Simulation summary

DFT-PBE run on NbOCl2 (space group C2) finished: unit-cell volume = 389.4 Å³, number of atoms in the cell = 16
DFT (r2SCAN) run on CsKRb2Mg4Sb4 (space group I4mm) finished: unit cell volume (24 atoms) = 825.8 Å³
DFT (r2SCAN) run on lead bismuth tin oxide PbBi2SnO6 (space group R3, no. 146) finished: unit cell volume (hexagonal axes, Z = 3) = 471.9 Å³
r²SCAN+U run on iron fluoride FeF3 (space group P21/m, no. 11) finished: volume of the conventional unit cell = 772.8 Å³, number of atoms in the cell = 56, volume per atom = 13.80 Å³
hybrid DFT (HSE06) run on francium sodium iodide Fr2Na3I5 (space group C2/m, no. 12) finished: conventional cell volume (Z = 2) = 909.5 Å³, volume per atom = 45.47 Å³
DFT (r2SCAN) run on Zr6AuSn intermetallic (space group Pm-3, no. 200) finished: unit cell volume = 172.1 Å³, number of atoms in the cell = 8
DFT-PBEsol run on Na2CdSn (space group P63/mmc) finished: cell volume V (8 atoms) = 212.7 Å³
SevenNet-l3i5 (machine-learned potential) run on TiPdIn (space group P-62m) finished: unit cell volume (9 atoms) = 160.4 Å³, volume per atom = 17.83 Å³
DFT (r2SCAN) run on lead mercury cadmium oxide PbHgCdO4 (space group Pmc21, no. 26) finished: unit cell volume (14 atoms) = 193.5 Å³
DFT (r2SCAN) run on magnesium zinc mercury selenide Mg2ZnHgSe4 (space group Cm, no. 8) finished: unit-cell volume = 418.2 Å³, number of formula units Z = 2, volume per atom = 26.14 Å³
DFT (r2SCAN) run on iron silicide Fe7Si (space group I4/mmm, no. 139) finished: cell volume V (16 atoms) = 184.3 Å³, volume per atom = 11.52 Å³
r²SCAN+rVV10 run on barium nickel silicide BaNiSi (space group P4/nmm, no. 129) finished: cell volume = 159.1 Å³, number of atoms in the cell = 6
DFT-PBEsol run on rubidium potassium arsenide RbK5As2 (space group P3m1, no. 156) finished: unit cell volume = 298.1 Å³, number of formula units Z = 1, volume per atom = 37.27 Å³
EAM (force field) run on Ti3W intermetallic (space group Cmcm, no. 63) finished: unit cell volume = 276.7 Å³, number of formula units Z = 4
hybrid DFT (HSE06) run on As1 Gd2 O2 (space group I4/mmm, no. 139) finished: cell volume (Z = 2) = 189.2 Å³
DFT (LDA) run on RbSrPd4 intermetallic (space group F-43m, no. 216) finished: unit-cell volume (24 atoms) = 457.4 Å³, volume per atom = 19.06 Å³
DFT-PBE run on titanium iridium silicide TiIrSi2 (space group Pmc21, no. 26) finished: volume of the conventional unit cell = 114.8 Å³, number of formula units Z = 2
hybrid DFT (HSE06) run on calcium ruthenium cobalt silicide CaRuCoSi2 (space group I-4m2, no. 119) finished: unit-cell volume (10 atoms) = 158.2 Å³
DFT (LDA) run on MgZnPI (space group P3m1) finished: volume of the conventional unit cell (4 atoms) = 105.8 Å³
DFT-PBE run on lead hafnium titanium oxide Pb3HfTi2O9 (space group P4/mmm, no. 123) finished: unit cell volume = 197.8 Å³, number of formula units Z = 1
AM05 run on yttrium gallium silicide YGa2Si2 (space group P-3m1, no. 164) finished: unit cell volume (5 atoms) = 97.66 Å³
HSE06+D3 run on scandium gallium chloride ScGaCl6 (space group C2, no. 5) finished: cell volume (16 atoms) = 409.8 Å³
DFT-PBEsol run on Rb2PbO3 (space group Cmcm) finished: unit cell volume (24 atoms) = 485.5 Å³
DFT (r2SCAN) run on Zn5Cu4 intermetallic (space group I4/mmm, no. 139) finished: unit cell volume (Z = 2) = 227.3 Å³